Formula  Space group  Theory  Result
Pb2SeTe  P-6m2  r2SCAN meta-GGA  unit cell volume 475.1 Å³; number of atoms in the cell 12
triclinic Mg₂MoO₅  P-1  r2SCAN+U  unit cell volume 174.2 Å³; number of atoms in the cell 16
monoclinic BaB₂S₄  Cc  DFT (PBEsol)  unit cell volume 580.2 Å³; number of formula units Z 4
rhombohedral NaScTi₂O₆  R3  MACE-MPA-0 (machine-learned potential)  unit cell volume (hexagonal axes, 30 atoms) 338.8 Å³
cubic CuAl  Pm-3m  PET-OMat-S (machine-learned potential)  unit cell volume (Z = 1) 26.36 Å³; volume per atom 13.18 Å³
rhombohedral K₄ZnP₂  R-3m  DFT (PBEsol)  unit cell volume (hexagonal axes, 21 atoms) 699.4 Å³
tetragonal La₁₀Dy₂Al₃Sn  P4/mmm  r2SCAN meta-GGA  unit cell volume (16 atoms) 489.9 Å³
trigonal HfSn₄Se₁₀  P-3m1  rev-vdW-DF2  unit cell volume 391.2 Å³; number of formula units Z 1